Simulation summary

compound  space group  system  functional  remark  result
IrTa on an a-ZrO₂ substrate  -  -  r²SCAN  a learned potential made the glass  vacuum WF of the gate electrode with the dielectric removed 4.227 eV; unrelaxed Wad 3.565 J/m2
Tm2ZnS4  Pnma  -  r²SCAN  -  electron band mass 0.65 mₑ
HfPt₇Ge₂  #139  -  r²SCAN  -  principal EFG component Vzz at the Hf site -3.65 ×10²¹ V/m²; EFG asymmetry (Hf) 0.00; magnitude of CQ(Hf) 298 MHz; position of the highest-frequency peak in the hafnium NQR spectrum 63.8 MHz; EFG asymmetry (Ge) 0.00
Na2MnZr2S6  C2/m  -  r²SCAN  -  n(Mn 3d) per atom summed over filled states 5.3; mean energy of the filled manganese 3d states measured from the valence band edge -2.60 eV; n(Zr 4d) per atom summed over filled states 2.6; n(S 3p) per atom summed over filled states 4.9; mean energy of the filled sulfur 3p states measured from the valence band edge -2.71 eV
AgHg2InTe4  I-42m  holes  HSE06 with spin–orbit coupling  -  highest power factor normalised by the relaxation time at 300 K 4.8 ×10¹⁰ W/(m K² s); highest power factor normalised by the relaxation time at 600 K 14 ×10¹⁰ W/(m K² s); highest power factor normalised by the relaxation time at 900 K 27 ×10¹⁰ W/(m K² s)
YRuIn₅  #123  -  r²SCAN  -  mean Bader atomic volume of yttrium 16.9 Å³; mean Bader atomic volume of ruthenium 21.5 Å³; mean Bader atomic volume of indium 24.3 Å³
rock-salt magnesium oxide (100) deposited on orthorhombic tin monosulfide (100)  -  -  r2SCAN+rVV10 with HSE06 band edges  -  VBO (MgO relative to SnS) -1.81 eV; CBO (MgO relative to SnS) 3.65 eV
Ta₂Pd₉Ag  #123  -  r²SCAN  -  density of states at the Fermi level 0.21 per eV per atom
L21 Cu₂MnSn  -  -  r²SCAN  -  calculated Eg 0.00 eV
Na₂LuMoO₄(PO₄)  #73  fluorine substitutional on oxygen, Wyckoff site 16f, x = 0.04, y = 0.13, z = 0.77  HSE06  -  transition level ε(0/+) measured from the VBM 3.95 eV; transition level ε(0/+) measured down from the CBM 1.77 eV
Ga₄AlBP₄Sb₂  #8  -  SevenNet-l3i5 (machine-learned potential)  -  minimum optical phonon frequency ω_min at the Γ point (imaginary modes negative) 70.22 cm⁻¹
Ba₃MoO₆  #14  -  DD-RSH-CAM  -  calculated maximum bandgap in the neighbourhood of the Fermi energy 4.735 eV; calculated energy separation between the highest filled and lowest empty states 4.735 eV
SrTiP₂O₈  #12  lattice fixed to that of SrHfP₂O₈  HSE06+BSE  -  binding energy of the lowest zero-momentum exciton 1.191 eV; optical gap (lowest bright exciton) 3.253 eV; index of refraction at 589 nm (excitons included) 1.972
beta-silicon nitride  -  hafnium-vacancy pair (Hf_Si–V_Si)  HSE06  the host may rearrange around Hf_Si–v_Si(-1); Hf_Si–v_Si can rearrange into a lower defect  defect magnetic moment μ in the q = -1 state 1 μ_B
Zn2SnSe4  I-42m  light: 520, lifetime: 1, gap: G0W0, bands: semilocal  a photovoltaic cell's simulation (drift-diffusion, with G0W0's gap and AMSET on r2SCAN's bands)  -  optical-to-electrical conversion efficiency under 520 nm laser irradiation 60.0 %; open-circuit photovoltage under laser excitation at 520 nm 1.81 V; Isc per watt of incident laser power at 520 nm 400 mA/W; fill factor under 520 nm laser illumination 83 %
MgTiN₂  #141  -  r²SCAN  -  shear elastic modulus 173 GPa; E-modulus 415 GPa; Poisson's ratio 0.20; density 4.29 g/cm3; bulk modulus of elasticity 229 GPa; Ranganathan–Ostoja-Starzewski anisotropy index 0.19